formula  space group  case  method  result
Ba₃GeO (001)  I4/mcm  terminated by a half layer of Ba₂O, with BaGe beneath  r2SCAN+rVV10  workfunction 2.35 eV
K₃NpO₈P₂  P2₁/m  -  r2SCAN+U  average atomic basin volume of potassium from Bader analysis 18.1 Å^3; average atomic basin volume of neptunium from Bader analysis 18.3 Å^3; average atomic basin volume of phosphorus from Bader analysis 2.8 Å^3; average atomic basin volume of oxygen from Bader analysis 15.5 Å^3
Cu₃O₄Si  I4̄2m  -  r2SCAN  optical dielectric constant (imaginary part, 633 nm) 1.1
C₁₇H₁₆ClN₃O₂  P1̄  -  r2SCAN+rVV10  electron DOS effective mass 6.5 mₑ; conduction band effective density of states N_c at 300 K 4.1e+20 cm⁻³; energy difference between the first and second conduction bands 0.14 eV; hole effective mass 8.5 mₑ; hole density-of-states effective mass 9.6 mₑ; valence band effective density of states N_v at 300 K 7.5e+20 cm⁻³
Mo₃NPdPt  P2₁3  -  r2SCAN  average net Bader charge per Mo atom 1.01 e; average net Bader charge per Pd atom -0.53 e; average net Bader charge per Pt atom -1.00 e; average net Bader charge per N atom -1.49 e
RhRu₂Y₃  Cmmm  -  r2SCAN  E_f -0.50 eV per atom
Gd2S3-type O₃Y₂  Pnma  p-type conduction  HSE06+SOC  Seebeck coefficient S at T = 600 K and doping concentration 1e+18 cm⁻³ 793 uV/K; Seebeck coefficient S at T = 600 K and doping concentration 1e+19 cm⁻³ 595 uV/K; Seebeck coefficient S at T = 600 K and doping concentration 1e+20 cm⁻³ 397 uV/K; Seebeck coefficient S at T = 600 K and doping concentration 1e+21 cm⁻³ 202 uV/K
AuGa₆Sr  P4/mmm  -  r2SCAN  average net Bader charge per Sr atom 1.38 e; average net Bader charge per Au atom -1.12 e; average net Bader charge per Ga atom -0.04 e
Na₈O₆U  R3̄  300 K  r2SCAN+rVV10  grain-interior phonon thermal conductivity parallel to a at 100 nm grain size 3.7 W/(m K); intragranular κ_lat along the b axis (grain size 100 nm) 3.7 W/(m K); c-axis lattice thermal conductivity of a single 100 nm grain 0.82 W/(m K)
CCsFO₃Sr  P6̄m2  -3% (112̄0) biaxial strain  r2SCAN  calculated energy gap 4.98 eV
FeGeSn₂  P3̄m1  -  r2SCAN  V/N 25.7 A^3/atom
N₄RaSr  C2  -  r2SCAN  magnitude of the spin contribution to the nitrogen magnetic moment in the presence of SOC 0.24 Bohr magnetons
Ga2ScAl3N4P2  Cm  +2% biaxial strain in the (001) plane, other dimensions held  HSE06  mean distance to the closest neighbouring atom 2.023 angstrom; shortest Sc nearest-neighbour distance 2.090 angstrom; maximum first-shell bond length around scandium 2.146 angstrom
LiP5  Pna21  -  r2SCAN  most intense Raman peak 396 cm-1; percentage contribution of the strongest mode to the total integrated Raman intensity 22; Raman efficiency of the strongest peak 3100 ×10⁻⁹ per cm per sr; Raman efficiency summed over all modes 14000 ×10⁻⁹ per cm per sr; average electronic dielectric constant 9.45
Bi₂O₅Ti  Cmc2₁  -  r2SCAN  average net Bader charge per Bi atom 1.97 e; average net Bader charge per Ti atom 2.23 e; average net Bader charge per O atom -1.23 e
AlAuHf  P6̄m2  -  SCAN  average DOS within approximately ±0.2 eV of the Fermi level 0.464 states/eV per atom; Fermi-surface average of v_F 5.334 10⁵ m/s